{"formula": "KNa2YSi6O15", "sg": "Imma", "case": "O vacancy, site 8h at 0 0.12 0.41, in the growth that favours it most", "xc": "r2SCAN with HSE06 band edges", "remark": "further charges may be stable", "midgap formation energy [eV]": 1.19}
{"formula": "tetragonal Bi4Ni4Zr3", "sg": "I-42m, no. 121", "xc": "DFT-r2SCAN", "density of states effective mass for electrons [m_0]": 1.0, "effective density of states for electrons at T = 300 K [per cm³]": 2.6e+19, "energy separation between the two lowest conduction bands [eV]": 0.00, "hole effective mass [m_0]": 0.70, "m_h* (DOS) [m_0]": 2.0, "effective density of states at the valence band edge at 300 K [per cm³]": 7.2e+19}
{"formula": "tetragonal GaZrGe2", "sg": "I4/mmm, no. 139", "xc": "DFT-HSE06", "lowest zone-center optical phonon frequency (negative if imaginary) [1/cm]": 81.55}
{"formula": "orthorhombic CaCl2", "sg": "Pnnm, no. 58", "experiment": "refractive index 1.605 (hydrophilite, at 589 nm)", "xc": "r2SCAN+rVV10 shifted to the HSE06 gap", "static refractive index n(0)": 1.66, "high-frequency dielectric constant": 2.76, "n(589 nm)": 1.68, "static electronic birefringence": 0.024, "birefringence at 589 nm": 0.025, "V_d": 49}
{"formula": "tetragonal GeTe2", "sg": "I-42d, no. 122", "experiment": "GeTe2 (phase not stated): optical gap 0.84 eV (film, annealed at 60 °C, partly crystallised, Tauc plot)", "xc": "DFT-HSE06", "calculated direct band gap [eV]": 1.59, "calculated energy gap including spin-orbit interaction [eV]": 0.58}
{"formula": "cubic Pb13Rh4Pr3", "sg": "Pm-3n, no. 223", "xc": "DFT-r2SCAN", "occupation n_6p per Pb atom": 2.4, "E_F-referenced center of mass of the occupied Pb 6p partial DOS [eV]": -2.79}
{"formula": "monoclinic Si7C7H9", "sg": "C2/m, no. 12", "xc": "DFT-r2SCAN", "volume [Å^3/atom]": 10.8}
{"formula": "K2SbCl5", "sg": "P21/c", "xc": "r2SCAN+rVV10", "shear modulus of elasticity [GPa]": 8.4, "elastic modulus [GPa]": 21.8, "Poisson ratio": 0.30, "volumetric mass density [g/cc]": 2.81, "inverse volume compressibility [GPa]": 18.0, "A^U": 0.66}
{"formula": "junction between Hg0.0625Zn0.9375Se and GaAs, coherently strained to (110)-oriented GaAs", "xc": "HSE06 with spin–orbit coupling", "remark": "this method failed a lab check: barrier for electrons", "ΔE_c (GaAs relative to Hg0.0625Zn0.9375Se) [eV]": 0.047}
{"formula": "orthorhombic Al2RhLa", "sg": "Cmcm, no. 63", "xc": "MACE-MPA-0 (machine-learned potential)", "remark": "without LO-TO splitting", "top zone-centre optical mode [1/cm]": 302}
{"formula": "orthorhombic AlFeCu2Sr2O7", "sg": "Ima2, no. 46", "xc": "r2SCAN+U", "formation energy relative to the convex hull [meV/atom]": 81, "volumetric mass density [g/cc]": 5.13}
{"formula": "orthorhombic ScBeCsSe3", "sg": "Cmcm, no. 63", "case": "substitutional arsenic on the selenium site", "xc": "the study of a defect (r2SCAN, against HSE06's band edges, with one trapped carrier's self-interaction removed)", "mid-gap defect formation energy in the most favourable chemical-potential limit [eV]": 0.43}
{"formula": "tetragonal MoLaO4", "sg": "I41/a, no. 88", "xc": "r2SCAN+U and HSE06", "total (electronic + ionic) dielectric constant": 21.7}
{"formula": "Sr7Ir4O15", "sg": "P21", "xc": "DFT-r2SCAN", "elastic constant C46 [GPa]": -2.4}
{"formula": "monoclinic V2FeSe4", "sg": "Cm, no. 8", "case": "600 K", "xc": "DFT-r2SCAN", "a-axis lattice thermal conductivity [W m⁻¹ K⁻¹]": 1.3, "lattice thermal conductivity along the b axis [W m⁻¹ K⁻¹]": 1.8, "phonon thermal conductivity parallel to c [W m⁻¹ K⁻¹]": 1.2}
{"formula": "hexagonal PdCrAs", "sg": "P-62m, no. 189", "xc": "DFT-r2SCAN", "magnetic moment [μB per atom]": 1.06}